- Cu5Cr2O2(PO4)4 (C2): r2SCAN+U hole effective mass along [10−1] 8.1 m₀, hole mass along the b-axis 9.0 m₀, mh at 24° to the (001) plane normal 13 m₀
- SrIrGeSi2 (I4mm): r2SCAN meta-GGA mean atoms-in-molecules (AIM) basin volume for Sr 17.1 Å3, mean atoms-in-molecules (AIM) basin volume for Ir 26.1 Å3, mean atoms-in-molecules (AIM) basin volume for Ge 20.4 Å3, mean atoms-in-molecules (AIM) basin volume for Si 15.3 Å3
- tetragonal Sr8Co8O23 (#107), neutral O-site vacancy, 8c position, (x, y, z) = (0.12, 0.12, 0.71), oxygen-rich environment: r2SCAN+U E_f (unrelaxed) 1.43 eV
- tetragonal Ba4In2P (#139): r2SCAN meta-GGA absorption cross section per unit volume of a small sphere in water from 400 to 700 nm 22 μm²/μm³, absorption cross section per unit volume of a small sphere in water from 700 to 1350 nm 11 μm²/μm³
- rhombohedral Rb3Y3NpO8 (#166): r2SCAN meta-GGA E_hull 37 meV/atom, cohesion energy 5.85 eV/atom, density ρ 5.33 g cm⁻³, DFT+SOC formation energy -3.068 eV/atom
- rhombohedral KErO2 (#166), K-on-Er antisite, growth conditions most conducive to defect formation: r2SCAN with HSE06 band edges (remark: further charges may be stable) defect formation energy at mid-gap -0.32 eV
- trigonal Fe7Al2 (#164): r2SCAN + spin-orbit coupling MAE/V 0.50 MJ/m³, magnetocrystalline anisotropy energy 0.049 meV per magnetic atom, μ₀H_K 0.68 T, magnetic hardness parameter κ 0.43, upper limit of the energy product 636 kJ/m³, μ₀M_spin 1.86 T
- orthorhombic C3H4AgN3 (#33): r2SCAN+rVV10 and r2SCAN dominant Raman mode frequency 3017 cm^-1, percent area of the most intense Raman band 15, scattering efficiency of the strongest Raman-active phonon 130 ×10⁻⁹ per cm per sr, sum of the scattering efficiencies of all Raman lines 860 ×10⁻⁹ per cm per sr, average electronic dielectric constant 3.16
- Sc3Zr3RuBi2 (P-62m): r2SCAN meta-GGA Drude plasma energy ħΩ_p 1.96 eV, vF,rms 1.94 ×10⁵ m/s, ρ0 × λ 26.8 ×10⁻¹⁶ Ω m², lowest free-carrier plasma energy 1.88 eV, largest intraband plasma frequency 2.10 eV, resistivity scaling figure of merit ρλ for the best axis 24.3 ×10⁻¹⁶ Ω m²
- monoclinic Zr4Ni2Al5 (#10): r2SCAN meta-GGA worst-axis ρ0λ 33.4 ×10⁻¹⁶ Ω m²
- orthorhombic BaGa2Sb2 (#62), (011)-oriented surface, Sb-terminated, with Ga beneath: r2SCAN+rVV10 surface relaxation Δz of the outer Sb atoms (relative to the slab center, outward positive) 0.32 Å
- orthorhombic BaCu3InS4 (#40), Al atom occupying an In lattice site, 1 out of 4: r2SCAN meta-GGA a 10.52 Å, b lattice parameter 10.73 Å, unit-cell parameter c 6.632 Å, average nearest-neighbor distance at the 4-coordinate dopant site 2.283 Å, ΔV/V (per-atom volumes) -1.422 %